Simulation summary

RbPuSnSe3 (P21/m)
functional: r²SCAN+rVV10
electrons per atom (filled shells, Rb 4p): 6.0
band centre from the valence band top (filled shells, Rb 4p): -11.72 eV
electrons per atom (filled shells, Pu 6d): 2.0
electrons per atom (filled shells, Pu 5f): 5.3
band centre from the valence band top (filled shells, Pu 5f): -0.81 eV
electrons per atom (filled shells, Sn 5s): 1.6

C14H6Dy2K2O18 (P-1)
functional: r²SCAN+rVV10
electrons per atom (filled shells, K 3p): 6.0
band centre from the valence band top (filled shells, K 3p): -11.21 eV
electrons per atom (filled shells, Dy 5d): 1.2
band centre from the valence band top (filled shells, Dy 5d): -4.18 eV
electrons per atom (filled shells, H 1s): 0.5
band centre from the valence band top (filled shells, H 1s): -6.25 eV

Ni2RhTe6 (P-31m)
functional: r²SCAN+rVV10
electrons per atom (filled shells, Ni 3d): 8.8
band centre from the Fermi level (filled shells, Ni 3d): -2.54 eV
electrons per atom (filled shells, Rh 4d): 8.3
band centre from the Fermi level (filled shells, Rh 4d): -2.87 eV
electrons per atom (filled shells, Te 5s): 1.9
band centre from the Fermi level (filled shells, Te 5s): -11.72 eV

CsAuBr2Cl6 (P1)
functional: r²SCAN+rVV10
electrons per atom (filled shells, Cs 5p): 6.0
band centre from the valence band top (filled shells, Cs 5p): -6.56 eV
electrons per atom (filled shells, Au 5d): 9.0
band centre from the valence band top (filled shells, Au 5d): -3.90 eV
electrons per atom (filled shells, Br 4p): 4.9
band centre from the valence band top (filled shells, Br 4p): -1.90 eV

CoSc6Te5 (C2/m)
functional: r²SCAN+rVV10
electrons per atom (filled shells, Te 5p): 4.7
band centre from the Fermi level (filled shells, Te 5p): -3.69 eV

C4H14Br4N2Sn (P21/c)
functional: r²SCAN+rVV10
electrons per atom (filled shells, Sn 5p): 1.3
band centre from the valence band top (filled shells, Sn 5p): -2.95 eV
electrons per atom (filled shells, C 2p): 3.2
band centre from the valence band top (filled shells, C 2p): -4.62 eV
electrons per atom (filled shells, Br 4p): 5.4
band centre from the valence band top (filled shells, Br 4p): -1.05 eV

FrLuCuS3 (Cmcm)
functional: r²SCAN+rVV10
electrons per atom (filled shells, Lu 5d): 2.0
electrons per atom (filled shells, Lu 4f): 14
band centre from the Fermi level (filled shells, Lu 4f): -3.90 eV
electrons per atom (filled shells, Cu 3d): 9.5
band centre from the Fermi level (filled shells, Cu 3d): -2.55 eV
electrons per atom (filled shells, S 3p): 4.8

HgBeTe2 (I-42d)
functional: r²SCAN+rVV10
electrons per atom (filled shells, Hg 5d): 10
band centre from the valence band top (filled shells, Hg 5d): -6.95 eV
electrons per atom (filled shells, Te 5s): 1.6
band centre from the valence band top (filled shells, Te 5s): -11.34 eV
electrons per atom (filled shells, Te 5p): 4.5
band centre from the valence band top (filled shells, Te 5p): -2.61 eV

Sr2Ni4GeP3 (P4mm)
functional: r2SCAN
electrons per atom (filled shells, Ni 3d): 8.9
band centre from the Fermi level (filled shells, Ni 3d): -2.38 eV
electrons per atom (filled shells, Ge 4s): 1.6
band centre from the Fermi level (filled shells, Ge 4s): -9.12 eV
electrons per atom (filled shells, Ge 4p): 3.2
band centre from the Fermi level (filled shells, Ge 4p): -3.30 eV

AgZrSi2O7 (C2)
functional: r2SCAN
electrons per atom (filled shells, Ag 4d): 9.4
band centre from the valence band top (filled shells, Ag 4d): -2.42 eV
electrons per atom (filled shells, Zr 4d): 1.7
band centre from the valence band top (filled shells, Zr 4d): -3.73 eV
electrons per atom (filled shells, Si 3p): 0.9
band centre from the valence band top (filled shells, Si 3p): -4.45 eV

Ba2PdAuAl4 (Amm2)
functional: r2SCAN
electrons per atom (filled shells, Al 3p): 2.5
band centre from the Fermi level (filled shells, Al 3p): -2.65 eV

CsCu2NbTe4 (Pna21)
functional: r²SCAN+rVV10
electrons per atom (filled shells, Cs 5p): 6.0
band centre from the valence band top (filled shells, Cs 5p): -8.74 eV
electrons per atom (filled shells, Cu 3d): 9.8
band centre from the valence band top (filled shells, Cu 3d): -2.50 eV
electrons per atom (filled shells, Nb 4d): 4.3
band centre from the valence band top (filled shells, Nb 4d): -2.49 eV

Y2Ni3Ge4 (Cmce)
functional: r2SCAN
electrons per atom (filled shells, Y 4d): 2.3
band centre from the Fermi level (filled shells, Y 4d): -2.91 eV
electrons per atom (filled shells, Ni 3d): 8.9
band centre from the Fermi level (filled shells, Ni 3d): -2.12 eV
electrons per atom (filled shells, Ge 4s): 1.4
band centre from the Fermi level (filled shells, Ge 4s): -8.97 eV

KAg2IrF8 (P2/m)
functional: r2SCAN
electrons per atom (filled shells, K 3p): 6.0
band centre from the Fermi level (filled shells, K 3p): -11.29 eV
electrons per atom (filled shells, Ag 4d): 9.7
band centre from the Fermi level (filled shells, Ag 4d): -1.97 eV
electrons per atom (filled shells, Ir 5d): 6.4
band centre from the Fermi level (filled shells, Ir 5d): -3.56 eV

BaC2O2N2 (R-3c)
functional: r2SCAN
electrons per atom (filled shells, Ba 5p): 6.0
band centre from the valence band top (filled shells, Ba 5p): -10.31 eV
electrons per atom (filled shells, C 2p): 1.8
band centre from the valence band top (filled shells, C 2p): -5.71 eV
electrons per atom (filled shells, O 2p): 4.9
band centre from the valence band top (filled shells, O 2p): -2.54 eV

Tl4PbU3O12 (Im-3m)
functional: r2SCAN
electrons per atom (filled shells, Tl 6s): 1.8
band centre from the valence band top (filled shells, Tl 6s): -3.09 eV
electrons per atom (filled shells, Tl 6p): 0.5
band centre from the valence band top (filled shells, Tl 6p): -3.01 eV
electrons per atom (filled shells, Pb 6s): 1.8
band centre from the valence band top (filled shells, Pb 6s): -5.23 eV